{"compound": "C₂₈H₂₈N₂NiO₂S₄", "space_group": "P-1, No. 2", "method": "r²SCAN+rVV10", "mean N Bader volume [Å³]": 11.9, "mean H Bader volume [Å³]": 6.6, "mean Ni Bader volume [Å³]": 10.2, "mean C Bader volume [Å³]": 10.5, "mean O Bader volume [Å³]": 13.0, "mean S Bader volume [Å³]": 28.2}